DFT results

a-ZrO2–crystalline NbTaN2 interface, with 7 interfacial O atoms per nm² by r2SCAN with HSE06 band edges (remark: a learned potential made the glass; doubtful) -> hole barrier 2.752 eV